Q: What does r2SCAN with HSE06 band edges give for Mn on Y's site in YVO4 (I41/amd) (remark: further charges may be stable)?
A: The zero-phonon line energy E_ZPL for capture of an electron by the defect with charge 0 is 2.36 eV, the lattice relaxation energy for electron capture by the 0 charge state is 1.45 eV, the average phonon energy ⟨ħω⟩ for electron trapping at a defect of charge 0 is 56 meV, the lower bound to the Huang-Rhys S factor for electron capture at a centre in charge state 0 is 26.0 and the emission peak energy for radiative electron capture in charge state 0 is 0.91 eV.

Task: estimate the HSE06 hybrid DFT result for K2PbO2 (P-1).
Answer: clamped-ion dielectric permittivity ε(∞) 3.38, refractive index 1.84, birefringence 0.100, sub-bandgap reflectance 0.087 and optical polarizability 11.9 Å³ per formula unit

Q: What does r2SCAN+U give for FeO₆ScSr₃ (R3̄c)?
A: The calculated smallest direct gap is 2.39 eV.

Task: estimate the r2SCAN meta-GGA result for Ca₂MnN₃ (C2/c).
Answer: Ca-projected mean phonon frequency 202 cm^-1, Mn-projected mean phonon frequency 350 cm^-1 and N-projected mean phonon frequency 452 cm^-1

Q: What does r2SCAN meta-GGA give for Na4LiIO6 (C2/m)?
A: The conduction-band effective mass is 0.57 m_0.

Task: estimate the GGA-PBEsol result for CoRh (P4/nmm).
Answer: magnetization M 0.85 μB per atom

Q: What does r2SCAN meta-GGA give for Hf3Pd4Sb4 (I-42m)?
A: The VB1–VB2 splitting is 0.00 eV.

Q: What does r2SCAN+rVV10 give for AgBr₅Na₂Sr (Cmc2₁)?
A: The Ag 4d PDOS per atom integrated over occupied states is 9.9, the VBM-referenced center of mass of the occupied Ag 4d partial DOS is -1.78 eV, the Br 4p PDOS per atom integrated over occupied states is 5.7 and the VBM-referenced center of mass of the occupied Br 4p partial DOS is -1.66 eV.